Ba2MgSeO6 [Fm-3m], (110) surface, 8.4 Å film; SOGGA; E_vac − E_CBM: 4.17 eV
Tl3PO4 [P63, No. 173], (10-10) slab, terminated by Tl over O, from the bulk band edges; HSE06; E_vac − E_CBM: 2.06 eV
Re2SSeTe2 [P-1, No. 2], freestanding sheet, thickness of 3 layers; r2SCAN+D3(BJ); E_vac − E_CBM: 4.10 eV
zinc-blende GaSb [F-43m, No. 216], (110) slab, terminated by GaSb over GaSb, from the bulk band edges; r2SCAN+rVV10; E_vac − E_CBM: 4.14 eV [measured: surface electron affinity = 4.06 eV (single crystal, (110) face, photoelectric threshold minus gap)]
gillespite II (FeBaSi4O10), (001) slab, terminated by Ba over 2 O, from the bulk band edges; r2SCAN+U; E_vac − E_CBM: -0.05 eV
huntite-type YGa3(BO3)4 [R32], (01-12) surface, ending in O over GaBO (out of YGaB2O2), O and O, from the bulk band edges; r2SCAN; E_vac − E_CBM: 2.15 eV
NiFeTi2Sb2 [R3m, No. 160], (01-12) slab, terminated by 2 Sb over FeNi, from the bulk band edges; HSE06; E_vac − E_CBM: 3.61 eV
VSCl [C2/m], sheet, 2 layers; r2SCAN; E_vac − E_CBM: 5.14 eV
GaAgTeSe [Cc, No. 9], (11-1) slab, terminated by Te over Ga, from the bulk band edges; r2SCAN+rVV10; E_vac − E_CBM: 4.48 eV
ZnBa2O2F2 [I4/mmm, No. 139], (105) slab, terminated by half a layer of O over BaF, from the bulk band edges; HSE06; E_vac − E_CBM: 0.42 eV
Zr3S5Te [P31m, No. 157], freestanding sheet, thickness of 2 layers; rVV10 (remark: doubtful); E_vac − E_CBM: 5.25 eV
VLiCs2O4 [Cmc21, No. 36], (010) slab, terminated by Cs over Cs and O, from the bulk band edges; HSE06; E_vac − E_CBM: -0.70 eV
Sc4C3 [I-43d], (100) surface, ending in half a plane of C over 2 Sc, from the bulk band edges; r2SCAN; E_vac − E_CBM: 2.37 eV
ZnCu2Sr2O2S2 [I4/mmm, No. 139], (100) slab, 7.9 Å thick film; PBEsol; E_vac − E_CBM: 3.36 eV
Ru2K4OCl10 [I4/mmm, No. 139], (001) slab, terminated by half a layer of K over Cl, from the bulk band edges; HSE06; E_vac − E_CBM: 4.54 eV
PtCaP [Pmc21, No. 26], (110) slab, 7.7 Å thick film; HISS; E_vac − E_CBM: 3.23 eV
HgP2 [Pna21, No. 33], (100) slab, 14.7 Å thick film; HSE06; E_vac − E_CBM: 3.23 eV
GaIn3PSb3 [Cm, No. 8], (010) slab, 11.1 Å thick film; r2SCAN; E_vac − E_CBM: 3.95 eV
defect chalcopyrite Al2ZnTe4, (100) slab, terminated by 2 Te over ZnAl2, from the bulk band edges; HSE06; E_vac − E_CBM: 3.90 eV
ordered Ba0.5Sr0.5Cl2 [R-3m, No. 166], (11-20) slab, 7.5 Å thick film; PBEsol; E_vac − E_CBM: 1.40 eV
Pr4NS3Cl3 [P63mc, No. 186], (21-30) slab, terminated by Cl (out of SCl) over SCl (out of PrNSCl), half a layer of Pr, half a layer of Pr, SCl, half a layer of Pr, PrN (out of PrNSCl), S (out of SCl) and SCl, from the bulk band edges; HSE06 (remark: 4f levels left out); E_vac − E_CBM: 2.42 eV
Cu2O [P43212, No. 96], (101) slab, 10.5 Å thick film; vdW-DF2 (remark: doubtful: the cells may differ in a second way, such as a distortion that only some of them made, so their differences needn't come from the stated change); E_vac − E_CBM: 5.11 eV [measured: Cu2O (Pn-3m): surface electron affinity = 3.1 eV (approximate value)]
In8Ba8O19 [Cm, No. 8], (010) slab, terminated by 3 Ba over 4 O, from the bulk band edges; r2SCAN; E_vac − E_CBM: 0.71 eV
CuSnIrS4 [Imma], (100) surface, ending in Sn over S, from the bulk band edges; HSE06; E_vac − E_CBM: 3.71 eV
SnY2Te4 [C2/m, No. 12], (001) slab, 13.5 Å thick film; HSE12s+SOC; E_vac − E_CBM: 4.35 eV
Ge2O3 [R-3, No. 148], freestanding sheet, 1-layer slab; r2SCAN+rVV10; E_vac − E_CBM: 1.95 eV
MnLiF4 [P21/c, No. 14], (010) slab, 9.3 Å thick film; PBEsol; E_vac − E_CBM: 5.61 eV
Cu2O3H3Cl [P21/m, No. 11], (20-1) slab, terminated by 2 O over H, from the bulk band edges; HSE06; E_vac − E_CBM: 3.74 eV
TiCr2La2BaO9 [Cmmm, No. 65], (111) slab, terminated by O (out of LaCrO) over half a layer of O, BaTi (out of BaTiO) and 2 O, from the bulk band edges; r2SCAN+U; E_vac − E_CBM: 2.20 eV
HfCuTlSe3 [Cmcm, No. 63], (011) slab, terminated by Cu over Se, from the bulk band edges; r2SCAN; E_vac − E_CBM: 4.18 eV
BiAg3Te3 [R-3, No. 148], (10-10) slab, terminated by BiAg3Te3 over BiAg3Te3, from the bulk band edges; r2SCAN+rVV10; E_vac − E_CBM: 4.16 eV
HfSSe, freestanding sheet, bilayer, parallel stacking, Se over Hf; PBE0@PBE (remark: doubtful); E_vac − E_CBM: 4.37 eV